## CsHo2Ag3Te5 [Cmcm, No. 63]
r2SCAN+rVV10 results
specific heat capacity at constant volume cV (T = 298 K): 0.189 kJ/(kg K)